DFT results

crystal; symmetry; system; theory; remark; result
FexZn1−xTa2O6 (x = 0.5); P4_2/mnm, no. 136; chemically disordered alloy; r2SCAN+U; -; formation energy -2.9 eV/atom
Sc5RhAg4; P4/mmm; -; r2SCAN; -; "L* 66; color coordinate a* 10; CIELAB yellow-blue coordinate b* 2; CIELAB chroma C* 11"
Sr2GeSe2S2; Ama2, no. 40; -; r2SCAN+rVV10 and r2SCAN; -; "dominant Raman mode frequency 247 1/cm; percent of the area under the Raman spectrum due to the strongest band 27; differential Raman cross section per unit volume of the strongest line 910 ×10⁻⁹ per cm per sr; total Raman scattering efficiency 3400 ×10⁻⁹ per cm per sr; average electronic dielectric constant 5.16"
Ba3Sr3Sb2P4; P-62m, no. 189; -; r2SCAN+rVV10; -; bulk elastic modulus 41 GPa
C14H20N2O10; P-1, no. 2; -; r2SCAN+rVV10 shifted to the HSE06 gap; -; "refractive index n (λ → ∞) 1.69; electronic contribution to the dielectric constant 2.86; index of refraction at 589 nm 1.73; long-wavelength Δn 0.182; birefringence at 589 nm 0.207; V-number 25"
K3Ce3TiSe8; R-3m, no. 166; -; r2SCAN+rVV10; -; "3p orbital population per K atom (occupied states) 6.0; normalized first moment of the occupied K 3p projected density of states about EF -14.45 eV; 5d orbital population per Ce atom (occupied states) 1.7; 4f orbital population per Ce atom (occupied states) 1.2; normalized first moment of the occupied Ce 4f projected density of states about EF -0.34 eV; 3d orbital population per Ti atom (occupied states) 2.5"
ScSnNbO6; P4_2nm, no. 102; -; r2SCAN; -; frequency of the highest polar LO mode 785 1/cm
K2Ba3Cu2Sb2S10; C2/m, no. 12; -; r2SCAN+rVV10; -; "3p orbital population per K atom (occupied states) 6.0; occupied K 3p band center relative to the valence band maximum -14.14 eV; 5p orbital population per Ba atom (occupied states) 6.0; occupied Ba 5p band center relative to the valence band maximum -12.72 eV; 3d orbital population per Cu atom (occupied states) 9.7; occupied Cu 3d band center relative to the valence band maximum -1.91 eV"
amorphous Si90N10 (density 2.335 g/cm³); -; -; r2SCAN+rVV10; a learned potential made the glass; "elastic modulus 120.127 GPa; average nearest-neighbor bond length 2.279 angstrom; ΔE_form 0.095 eV/atom; hydrostatic pressure -1.429 GPa"
ZnInVF6 (10-1); C2, no. 5; terminated by F over ZnInVF4, from the bulk band edges; r2SCAN+U; -; surface EA 4.5 eV
Ti8Nb; P6/mmm, no. 191; -; r2SCAN+rVV10; -; maximum niobium-93 nuclear quadrupole resonance (NQR) line frequency 0.57 MHz
C3H5NS2; P-1, no. 2; -; HSE06; -; computed E_gap 3.8 eV